With DFT (PBEsol), we obtain for Zn₄InGaO₇ (P6₃/mmc) a cell volume (26 atoms) of 305.7 Å³. With r2SCAN meta-GGA, we obtain for Ta11Ir4 (P42/mnm) a cell volume of 509.1 Å³, a number of formula units Z of 2 and a volume per atom of 16.97 Å³. Calculations on α-Mg₃Sb₂ with r2SCAN meta-GGA yield a cell volume (5 atoms) of 130.9 Å³. Calculations on Hf₄Ir₄Co₂Ni₂Al₃Ga (Fmm2) with MACE-MPA-0 (machine-learned potential) yield a cell volume (64 atoms) of 961.0 Å³ and a volume per atom of 15.02 Å³. Calculations on SrMgHfPt₂ (I4̄m2) with r2SCAN meta-GGA yield a cell volume (Z = 2) of 224.8 Å³. Calculations on α-Ga₂O₃ with DFT-LDA yield a cell volume (hexagonal axes, Z = 6) of 290.8 Å³. Calculations on spinel ZnCr₂S₄ (Fd3̄m) with r2SCAN meta-GGA yield a cell volume (Z = 8) of 1001 Å³ and a volume per atom of 17.87 Å³. Calculations on PtAl₅ (P3̄m1) with DFT (PBEsol) yield a cell volume (Z = 1) of 94.75 Å³. Calculations on CaC₂ (I4/mmm) with DFT (PBEsol) yield a cell volume of 92.84 Å³ and a number of atoms in the cell of 6. Calculations on β-Ti with optB86b-vdW yield a cell volume (2 atoms) of 33.46 Å³ and a volume per atom of 16.73 Å³. With DFT (PBE), we obtain for double perovskite Ba₂NaReO₆ a cell volume (40 atoms) of 590.2 Å³. Calculations on alpha-Sm (R-3m) with r2SCAN meta-GGA yield a cell volume (hexagonal axes, 9 atoms) of 310.1 Å³. Calculations on Pb₂NpS₄ (Pbam) with r2SCAN+rVV10 yield a cell volume (14 atoms) of 369.2 Å³. With DFT (PBE), we obtain for LiCuSe (P6₃mc) a cell volume (6 atoms) of 95.94 Å³. Calculations on Ba₃Fe₂NpO₉ (P3̄m1) with r2SCAN+U yield a cell volume (15 atoms) of 208.9 Å³ and a volume per atom of 13.93 Å³. Calculations on CsVO₃ (Pbcm) with SCAN yield a cell volume (Z = 4) of 383.0 Å³. Calculations on YNi4Ga (Cmmm) with r2SCAN meta-GGA yield a cell volume (Z = 2) of 165.4 Å³. With PET-MAD-S 1.6 (machine-learned potential), we obtain for AlSiP (R3m) a cell volume (hexagonal axes) of 370.2 Å³ and a number of atoms in the cell of 18. Calculations on Ti₂SnO (Cmmm) with DFT (PBE) yield a cell volume of 129.7 Å³ and a number of formula units Z of 2. Calculations on D022-Mn3Ga (I4/mmm) with r2SCAN+rVV10 yield a cell volume (8 atoms) of 104.9 Å³. Calculations on CoNi4Si10 (Immm) with DFT (PBEsol) yield a cell volume of 385.3 Å³ and a number of formula units Z of 2. With r2SCAN meta-GGA, we obtain for CsSm₆₃ (Fm3̄m) a cell volume (256 atoms) of 8771 Å³. Calculations on ZnNi₃S₄ (Pmn2₁) with r2SCAN+rVV10 yield a cell volume (Z = 8) of 972.2 Å³. Calculations on antiperovskite Sc₃PbB with r2SCAN+rVV10 yield a cell volume (5 atoms) of 101.0 Å³. With r2SCAN meta-GGA, we obtain for Bi2InGaO6 (P21/c) a cell volume of 254.2 Å³ and a number of formula units Z of 2. With PBE+D3(BJ), we obtain for zinc blende HgTe a cell volume of 280.1 Å³ and a number of formula units Z of 4. Calculations on ZrTiSnS₆ (R3) with r2SCAN+D3(BJ) yield a cell volume (hexagonal axes, 27 atoms) of 587.5 Å³. With MS-B86bl, we obtain for Ca2SiSe5 (Cm) a cell volume (Z = 2) of 445.5 Å³. With r2SCAN+U, we obtain for BaNiCo₂F₈ (P1̄) a cell volume of 169.6 Å³ and a number of atoms in the cell of 12. With r2SCAN meta-GGA, we obtain for Ru₂RhB₄ (R3̄m) a cell volume (hexagonal axes, 21 atoms) of 202.7 Å³. Calculations on Ca2AuB (R3m) with DFT (PBEsol) yield a cell volume (hexagonal axes, 12 atoms) of 295.2 Å³ and a volume per atom of 24.60 Å³. With DFT-LDA, we obtain for MgSnSe2 (P4mm) a cell volume of 101.4 Å³ and a number of atoms in the cell of 4.